Simulation summary

Pb4HgBr8 (space group C2/m) by r²SCAN+rVV10 => nearest-neighbour bond length d(Pb–Br) 2.94 angstrom, nearest-neighbour bond length d(Hg–Br) 3.52 angstrom